Q: What does r2SCAN with HSE06 band edges give for the point defect v_Al in trigonal AlScTeO6 (space group P-31c) (remark: further charges may be stable)?
A: The unpaired electrons (charge +2) is 1, the unpaired electrons (charge +1) is 0.00, the unpaired electrons (charge -1) is 0.00, the unpaired electrons (charge -2) is 1 and the unpaired electrons (charge -3) is 0.00.